[ensemble Monte Carlo (on r2SCAN's valleys corrected by HSE06)] chalcopyrite MgSiAs2 [I-42d]: electron drift velocity at 100 kV/cm and 600 K = 0.63 10⁷ cm/s